Formula	Space group	Functional	ΔE_hull [meV per atom]	D(EF) [per eV per atom]	Sommerfeld parameter γ from the bare DOS at EF [mJ/(mol K²)]	Density [g/cm^3]
CuMn₃O₈	#166	r2SCAN+U	141	0.06	1.7	4.50